formula & space group & method & result \\
\hline
ordered Hf0.25Zr0.75Fe & P4/mmm & r2SCAN meta-GGA & energy above hull 118 meV/atom; cohesive energy 5.31 eV/atom; states at Fermi level 0.41 per eV per atom; unenhanced Sommerfeld coefficient 1.92 mJ/(mol K²); density 8.79 g/cm³; formation energy with spin-orbit coupling -0.057 eV/atom \\
Ba2CuAu3Bi4 & P-4m2 & r2SCAN+rVV10 & energy above hull 54 meV/atom; cohesive energy 3.53 eV/atom; states at Fermi level 0.34 per eV per atom; unenhanced Sommerfeld coefficient 8.0 mJ/(mol K²); density 10.53 g/cm³; formation energy with spin-orbit coupling -0.483 eV/atom \\
MnVSe4 & P2/m & r2SCAN+rVV10 & energy above hull 8 meV/atom; cohesive energy 3.96 eV/atom; states at Fermi level 0.36 per eV per atom; unenhanced Sommerfeld coefficient 5.10 mJ/(mol K²); density 5.62 g/cm³ \\
Co-Rh compound Co5Rh & C2/m & r2SCAN meta-GGA & energy above hull 10 meV/atom; cohesive energy 4.85 eV/atom; states at Fermi level 0.86 per eV per atom; unenhanced Sommerfeld coefficient 12.12 mJ/(mol K²); density 9.47 g/cm³ \\